Calculated properties

Sr$_{3}$Pt/a-HfO$_{2}$ interface
functional: r2SCAN
remark: a learned potential made the glass
Φ$_{m}$,vac (separated metal slab): 2.60 eV

In$_{2}$NiY (#63)
functional: r2SCAN
width of the energy range where the principal components of Re ε differ in sign: 0.00 eV
mean imaginary part of the interband dielectric function from 800 to 2500 nm: 28

(H3O)LiSO4 (Pna21), Eu on Li's site
functional: r2SCAN with HSE06 band edges
remark: further charges may be stable
charge-state transition level (+2/+1) referenced to the VBM: 2.40 eV
charge-state transition level (+2/+1) under the CBM: 5.29 eV
charge-state transition level (+1/0) referenced to the VBM: 6.99 eV
charge-state transition level (+1/0) under the CBM: 0.71 eV

TiLi$_{2}$N$_{2}$ (#164)
functional: r2SCAN+D3(BJ)-ATM
lowest optical-branch frequency at the BZ center (negative for an imaginary mode): 124.4 cm-1
relative permittivity ε$_{r}$ (electronic contribution, averaged over directions): 8.819
directionally averaged long-wavelength refractive index: 2.970